According to MACE-MPA-0 (machine-learned potential), TaTiC$_2$ (P4/mmm) has a volume of the unit cell of 42.69 Å³ and a number of atoms in the cell of 4.